{"formula": "zinc germanium nitride", "sg": "R-3m, rhombohedral", "case": "biaxial ε∥ = -3.6%, (0001) plane", "xc": "DFT-PBEsol", "lowest optical-branch frequency at the BZ center (negative for an imaginary mode) [cm⁻¹]": 106.7, "isotropic average of the lattice thermal conductivity tensor at 300 K [W/(m K)]": 11.57, "lattice contribution to the thermal conductivity normal to the c axis at 300 K [W/(m K)]": 14.31, "lattice thermal conductivity κL along c at 300 K [W/(m K)]": 6.080, "average lattice thermal conductivity of the isotopically pure crystal at 300 K [W/(m K)]": 11.97}
{"formula": "antifluorite lithium telluride", "case": "at 4.5 GPa", "xc": "DFT-PBEsol", "lowest optical-branch frequency at the BZ center (negative for an imaginary mode) [cm⁻¹]": 319.2, "isotropic average of the lattice thermal conductivity tensor at 300 K [W/(m K)]": 14.96, "average lattice thermal conductivity of the isotopically pure crystal at 300 K [W/(m K)]": 16.62}
{"formula": "IrCu", "sg": "P-6m2, hexagonal", "xc": "DFT (r2SCAN)", "lowest optical-branch frequency at the BZ center (negative for an imaginary mode) [cm⁻¹]": 103.3, "phonon-limited basal-plane resistivity at 300 K [μΩ cm]": 19.25, "ρph(300 K) along c [μΩ cm]": 37.54, "electron-phonon coupling parameter": 0.550, "conduction-electron mean free path at 300 K [nm]": 3.326}
{"formula": "ordered Mo0.5W0.5N", "sg": "P-6m2, hexagonal", "xc": "DFT (r2SCAN)", "lowest optical-branch frequency at the BZ center (negative for an imaginary mode) [cm⁻¹]": 117.2}